Simulation summary

PBEsol, harmonic run on TaNbSn in I4mm, #107 finished: phonon entropy at 298 K calculated with the PBEsol functional = 104.4 J/(mol K), lowest phonon frequency at cell-doubling q-points (PBEsol, negative if imaginary) = 86 1/cm, PBEsol maximum zone-center phonon frequency without the nonanalytic term = 215 1/cm, PBEsol mean phonon frequency ⟨ω⟩ = 151 1/cm, zero-point vibrational energy calculated with PBEsol = 28.2 meV per atom, PBEsol first phonon gap edge ratio (upper/lower, 1 if gapless) = 1
r2SCAN, harmonic, at constant volume run on Na2TaSbO6 in P21/c, #14, element: Sb finished: CV(298 K) from r2SCAN harmonic phonons = 194 J/(mol K)
DFT-PBEsol run on Heusler TiCu2In in Fm-3m, #225 finished: lowest optical phonon frequency at Γ (imaginary shown as negative) = 137.5 1/cm, mean linear thermal expansivity at room temperature = 13.12 ppm/K, average Grüneisen parameter at room temperature = 1.959, heat capacity at room temperature under constant pressure = 98.32 J/(mol K), entropy at 298.15 K = 142.08 J/(mol K)
PET-OMAD-S (machine-learned potential) run on Y2ZnHg in Fm-3m, #225 finished: mean linear thermal expansivity at room temperature = 14.11 ppm/K, average Grüneisen parameter at room temperature = 1.593, heat capacity at room temperature under constant pressure = 99.68 J/(mol K), entropy at 298.15 K = 184.08 J/(mol K)
a learned potential, harmonic, on a structure that the potential relaxed and DFT didn't run on Cs2Ti3O7 in P-421m, #113 finished: MLIP ratio of the top to the bottom of the first phonon gap (1 if gapless) = 1.35, zero-point vibrational energy (ZPVE) from a machine-learning interatomic potential = 63.1 meV per atom, MLIP vibrational entropy S_vib at 298 K = 308 J/(mol K)
DFT-PBEsol run on NaAlSi in P4/nmm, #129, pressure: 2 GPa finished: entropy at 298.15 K = 80.67 J/(mol K)
a learned potential, quasi-harmonic to first order, at constant pressure, on a structure that the potential relaxed and DFT didn't run on Sm2ZnGe2 in P4/mbm, #127 finished: molar heat capacity Cp at room temperature using a machine-learning force field = 124.5 J/(mol K)
PBEsol, quasi-harmonic to first order, at constant pressure, with the electrons' part, if any run on Li4MnZr2Br12 in Cmmm finished: molar heat capacity Cp at room temperature using the PBEsol functional = 473 J/(mol K)